Calculated properties

crystal & space group & theory & static index of refraction (electronic only) & high-frequency dielectric constant & n(589 nm) & optical birefringence (λ → ∞) & Δn(589 nm) & Abbe number \\
\hline
Cs4UO2(CO3)3 & C2/c & r2SCAN shifted to the HSE06 gap & 1.64 & 2.70 & 1.67 & 0.072 & 0.084 & 40 \\
rubidium lutetium scandium sulfide (Rb$_2$LuScS$_4$) & P-3m1 & r2SCAN+rVV10 shifted to the HSE06 gap & 2.19 & 4.82 & 2.29 & 0.095 & 0.121 & 16 \\